Compound & Space group & Theory & Remark & Result \\
\hline
SnHf$_{2}$S$_{2}$Se$_{4}$ & C2, No. 5 & PET-OMat-S+D3(BJ) (machine-learned potential) & - & cell volume V 434.7 Å³; number of formula units Z 2 \\
CsRbAuSb & P21/m & SevenNet-0+D3(BJ) (machine-learned potential) & doubtful: it relaxed to a cell whose proportions differ from the given one's by over 8% & cell volume V 302.8 Å³; number of atoms in the cell 8 \\
Ca$_{4}$AuZn$_{2}$ & I4/mmm, No. 139 & r²SCAN & - & cell volume V 385.6 Å³; number of atoms in the cell 14 \\
C15 CaAl$_{2}$ & - & r²SCAN & - & cell volume V (Z = 8) 508.8 Å³ \\
CrB-type YSi & Cmcm & PET-OMAD-S (machine-learned potential) & - & cell volume V (8 atoms) 168.4 Å³ \\
RbAuO$_{2}$ & Cmcm, No. 63 & SevenNet-l3i5+D3(BJ) (machine-learned potential) & doubtful: it relaxed to a cell whose proportions differ from the given one's by over 8% & cell volume V 340.0 Å³; number of atoms in the cell 16 \\
ReAu$_{5}$ & Amm2, No. 38 & HSE & doubtful & cell volume V 207.1 Å³; number of atoms in the cell 12 \\
PbSe & Cmcm, No. 63 & r2SCAN+rVV10 & - & cell volume V (Z = 4) 228.4 Å³ \\
Sc3RhO6 & R-3 & r²SCAN & - & cell volume V (hexagonal axes) 697.2 Å³; number of atoms in the cell 60 \\
CsPbCl3 & Cmcm & HSE & - & cell volume V (20 atoms) 703.0 Å³ \\
SbTe$_{2}$Se$_{6}$ & C2/m, No. 12 & r2SCAN+rVV10 & - & cell volume V (18 atoms) 493.7 Å³; volume per atom 27.43 Å³ \\
Pt$_{2}$Al & Pnma, No. 62 & PET-OMat-S (machine-learned potential) & - & cell volume V (Z = 4) 179.1 Å³ \\